Q: What does r2SCAN give for H as an interstitial at the interface of C49-TiSi2(021) on Si(110) (0.6×10¹⁴ per cm²) (remark: an idealized interface; this method failed its lab check)?
A: The change in the conduction-band Schottky barrier with dopant segregation (doped − undoped) is -0.04 eV.

Task: estimate the r2SCAN result for Bi in place of Si at the interface of MoSi2(110) on Si(111) (1.95×10¹⁴ per cm²) (remark: a lone dopant may differ; an idealized interface; this method failed its lab check).
Answer: change in the conduction-band Schottky barrier with dopant segregation (doped − undoped) -0.12 eV

Task: estimate the HSE06 result for Se in place of P at the interface of Au(001) on InP(001) (1.43×10¹⁴ per cm²) (remark: a lone dopant may differ; an idealized interface; the same calculation in r2SCAN failed its lab check on Si and Ge).
Answer: change in the conduction-band Schottky barrier with dopant segregation (doped − undoped) -0.33 eV

Q: What does r2SCAN give for substitutional In on the Si site at the Sc₃Si₅(11-20)/Si(001) interface (1.12×10¹⁴ per cm²) (remark: an idealized interface; this method failed its lab check)?
A: The change in the conduction-band Schottky barrier with dopant segregation (doped − undoped) is 0.14 eV.

Task: estimate the r2SCAN result for type-A CoSi₂(111)/Si(111) interface with S substituted for Si (1.95×10¹⁴ per cm²) (remark: a nearly equal site gives another shift; a lone dopant may differ; an idealized interface; this method failed its lab check).
Answer: change in the conduction-band Schottky barrier with dopant segregation (doped − undoped) 0.13 eV

Task: estimate the r2SCAN result for interstitial H at the TiN(111)/Si(111) interface (1.95×10¹⁴ per cm²) (remark: another sort of site lies lower; an idealized interface; this method failed its lab check).
Answer: change in the conduction-band Schottky barrier with dopant segregation (doped − undoped) 0.08 eV